DFT results

Within r²SCAN+rVV10, monoclinic Sr₂ZrCl₈ (P2₁/c) is found to have a cell volume V (22 atoms) of 596.0 Å³ and a volume per atom of 27.09 Å³.
Within PET-OMat-S (machine-learned potential), SnGe2Si3N8 (Pm) is found to have a cell volume V of 170.8 Å³, a number of atoms in the cell of 14 and a volume per atom of 12.20 Å³.
Ni6RhPt (P4/mmm) was studied in r²SCAN, where its cell volume V (8 atoms) equals 93.84 Å³.
orthorhombic ZrSb (Cmcm) was studied in r²SCAN, where its cell volume V (24 atoms) equals 570.1 Å³ and its volume per atom equals 23.75 Å³.